Task: estimate the DFT-PBEsol result for orthorhombic LiTlCl<sub>2</sub> (Cmcm, No. 63).
Answer: lowest zone-center optical phonon frequency (negative if imaginary) -30.93 cm⁻¹, ⟨ε<sub>∞</sub>⟩ 3.793 and long-wavelength refractive index n<sub>∞</sub> averaged over polarisation directions 1.948

Q: What does r2SCAN+rVV10 give for monoclinic Sr<sub>5</sub>CaSb<sub>4</sub> (C2/m, No. 12)?
A: The B/G is 2.21, the longitudinal sound velocity v<sub>L</sub> is 3.32 km s⁻¹, the shear wave velocity is 1.77 km s⁻¹, the mean sound velocity v<sub>m</sub> is 1.97 km s⁻¹, the T<sub>D</sub> is 175 K and the κ<sub>min</sub> is 0.34 W/m-K.

Q: What does HSE12s give for Rh<sub>i</sub><sup>0</sup> in orthorhombic Zr<sub>2</sub>TiRh<sub>3</sub> (Immm, No. 71) (36-atom supercell)?
A: The electronic DOS in a window of about ±0.4 eV centered on the Fermi energy is 0.431 states/eV per atom.

Task: estimate the r2SCAN+rVV10 result for orthorhombic Ba<sub>3</sub>TeO<sub>4</sub>Br<sub>2</sub> (Amm2, No. 38).
Answer: cell volume per atom 24 A^3/atom

Q: What does hybrid DFT (HSE06) give for a neutral La vacancy (next to 1 Cu, 3 La and 12 Pd) in La3Pd8Cu (Cm) (36-atom cell)?
A: The electronic DOS in a window of about ±0.4 eV centered on the Fermi energy is 0.297 states/eV per atom.

Task: estimate the DFT (r2SCAN) result for orthorhombic Ga<sub>3</sub>Al (Cmmm, No. 65).
Answer: average Bader volume of Ga 18.1 Å3 and average Bader volume of Al 14.4 Å3

Q: What does DFT (r2SCAN) give for tetragonal ScPtPd<sub>2</sub> (P4/mmm, No. 123) (external pressure of 10 GPa)?
A: The cell volume per atom is 15 A^3/atom.

Q: What does r2SCAN+U shifted to the HSE06 gap give for tetragonal Mg<sub>14</sub>NiCoO<sub>16</sub> (P4/mmm, No. 123)?
A: The optical absorption edge at 1 μm⁻¹ (direct transitions only) is 5.33 eV, the calculated energy difference ΔE (absorption onset minus band gap) is 0.66 eV, the optical absorption edge at 10 μm⁻¹ (direct transitions only) is 5.61 eV, the α<sub>dir</sub>(589 nm) is 0.00 per μm and the ideal solar cell efficiency η (thickness L = 0.5 μm, direct absorption) is 0.0 %.

Q: What does r2SCAN+rVV10 shifted to the HSE06 gap give for orthorhombic ZrTe<sub>6</sub>Cl<sub>6</sub> (Pbcm, No. 57)?
A: The refractive index n along [100] at λ = 589 nm is 3.08, the index of refraction along b at a wavelength of 589 nm is 2.95 and the n (E ∥ c, λ = 589 nm) is 3.40.

Task: estimate the DFT (r2SCAN) result for tetragonal La<sub>2</sub>RuPd (P4/mmm, No. 123).
Answer: DOS(E<sub>F</sub>) 0.25 per eV per atom

Q: What does r2SCAN with independent particles and HSE06's gap, at 589 nm give for perovskite calcium manganite (Pnma, No. 62)?
A: The birefringence Δn at 589 nm for a photon energy below the direct gap is 0.022 and the refractive index at 589 nm (for photon energies below the direct gap) is 2.87.

Task: estimate the DFT (r2SCAN) result for tetragonal SrAgSi<sub>3</sub> (I4mm, No. 107) (remark: without LO-TO splitting).
Answer: ω<sub>max</sub>(Γ) 356 cm⁻¹

Task: estimate the hybrid DFT (HSE06) result for the (In<sub>Zn</sub>–V<sub>O</sub>) defect complex in zinc oxide (ZnO) (remark: shallow levels aren't counted).
Answer: highest charge state in which the defect is stable 3 e and lowest stable charge state 1 e

Q: What does DFT (r2SCAN) give for NiCu2 (Cmcm)?
A: The orbital-resolved DOS at E<sub>F</sub> for Ni 3d (eV⁻¹ per Ni atom) is 0.65 and the orbital-resolved DOS at E<sub>F</sub> for Cu 3d (eV⁻¹ per Cu atom) is 0.095.

Q: What does DFT (r2SCAN) give for orthorhombic SrGa (Cmcm, No. 63)?
A: The L* is 74, the a* is 1, the b* is 6 and the metric chroma C*<sub>ab</sub> is 6.

Q: What does vdW-DF-C09 give for BaSrRh2O6 (#156) (+3.6% biaxial strain in the (0001) plane, other dimensions held)?
A: The electronic DOS in a window of about ±0.2 eV centered on the Fermi energy is 0.612 states/eV per atom.

Task: estimate the r2SCAN+U result for tetragonal LiScVF<sub>6</sub> (P4<sub>2</sub>nm, No. 102).
Answer: magnetization 0.33 T

Task: estimate the r2SCAN+rVV10 result for triclinic AuTeBr<sub>7</sub> (P-1, No. 2).
Answer: EFG V<sub>zz</sub> (Te) -15.9 ×10²¹ V/m² and Te quadrupolar asymmetry parameter η<sub>Q</sub> 0.21

Q: What does DFT (r2SCAN) give for orthorhombic Ba<sub>2</sub>Au<sub>6</sub>AlSi (Immm, No. 71)?
A: The modulus of the aluminum nuclear quadrupole coupling e²Qq/h is 6.09 MHz, the highest nuclear quadrupole resonance frequency of aluminum is 1.80 MHz and the EFG V<sub>zz</sub> (Si) is -1.53 ×10²¹ V/m².

Task: estimate the rev-vdW-DF2 result for rhombohedral ZnAs<sub>2</sub>Cl<sub>2</sub> (R-3m, No. 166).
Answer: cell volume per atom 24 A^3/atom

Q: What does DFT (r2SCAN) give for monoclinic PdAgAu<sub>4</sub> (C2/m, No. 12)?
A: The unscreened plasma energy of the conduction electrons is 7.37 eV, the unscreened plasma energy (minimum over polarisation directions) is 6.82 eV, the localized surface plasmon resonance quality factor −ε<sub>1</sub>/ε<sub>2</sub> at 633 nm is 0.77, the total solar absorptance of an opaque surface is 28 %, the visible transmittance T<sub>vis</sub> at a film thickness of 10 nm is 35 % and the bandwidth of hyperbolic dispersion is 0.00 eV.

Q: What does r2SCAN+rVV10 with HSE06 band edges give for Mg<sub>Nd</sub> in rhombohedral KNdS<sub>2</sub> (R-3m, No. 166) (remark: further charges may be stable)?
A: The number of unpaired electrons outside 4f shells in charge state +1 is 0.00, the number of unpaired electrons outside 4f shells in charge state 0 is 1 and the number of unpaired electrons outside 4f shells in charge state -1 is 0.00.

Task: estimate the DFT (r2SCAN) result for monoclinic Na<sub>3</sub>U<sub>2</sub>PuS<sub>6</sub> (C2/m, No. 12).
Answer: energy above the convex hull 0.0 meV atom⁻¹, atomization energy per atom 4.75 eV atom⁻¹, theoretical density 5.69 g/cc and E<sub>form</sub> (SOC) -1.800 eV atom⁻¹

Q: What does rev-vdW-DF2 give for monoclinic Al<sub>3</sub>InSe<sub>4</sub> (Cm, No. 8)?
A: The cell volume per atom is 26 A^3/atom.